MACE-MPA-0 (machine-learned potential) predicts that CaCo2Si4O12 (C2) has a unit cell volume (38 atoms) of 438.5 Å³.
DFT-PBEsol predicts that Mn2RhCoGe2 (P-6m2) has a volume of the conventional unit cell of 76.01 Å³ and a number of atoms in the cell of 6.
LAK gives Sr8Zn15SiP16 (P3m1) a conventional cell volume (Z = 1) of 848.0 Å³.
DFT-PBEsol predicts that MgCdHgS3 (Imm2) has a unit cell volume (Z = 2) of 290.6 Å³.
DFT-PBEsol predicts that Ge2Bi2SeSTe3 (Cm) has a conventional cell volume of 520.9 Å³ and a number of formula units Z of 2.
DFT (LDA) predicts that Sr2PdO3 (Immm) has a cell volume V (Z = 2) of 172.2 Å³.
DFT-PBE predicts that rock-salt GaN has a unit cell volume of 78.94 Å³ and a number of formula units Z of 4.
hybrid DFT (HSE06) gives WICl2 (Amm2) a volume of the unit cell of 608.6 Å³ and a number of formula units Z of 4.
DFT-PBEsol gives TaNbC2 (P4/mmm) a unit cell volume of 43.85 Å³ and a number of formula units Z of 1.
PET-OMat-S (machine-learned potential) gives CaMgHfGe2 (Cmmm) a cell volume (20 atoms) of 418.5 Å³ and a volume per atom of 20.92 Å³.
r²SCAN+rVV10 predicts that TaRuB (Pmma) has a conventional cell volume (18 atoms) of 216.2 Å³.
DFT (r2SCAN) predicts that Mg5Pd (P4/mmm) has a cell volume V of 120.4 Å³ and a number of formula units Z of 1.